Calculated properties

* PaYNa₂S₄ in P2/m: DFT-r2SCAN g(EF) 0.20 per eV per atom
* C₁₈H₁₂FNO₃ in P1̄: r²SCAN+rVV10 volume per atom 9.0 Å³/atom
* AgBr₅ in P2₁/m: r²SCAN+rVV10 hole density-of-states effective mass 2.2 m_e, effective density of states at the valence band edge at room temperature 8.2e+19 cm⁻³, E(VB) − E(VB−1) 0.10 eV
* Ca₃BaGe₂ in Pmc2₁, absolute temperature 300 K: DFT-r2SCAN 50% quantile of the κL-weighted phonon frequency distribution for a 100 nm grain size 43 cm^-1, 90% quantile of the κL-weighted phonon frequency distribution for a 100 nm grain size 131 cm^-1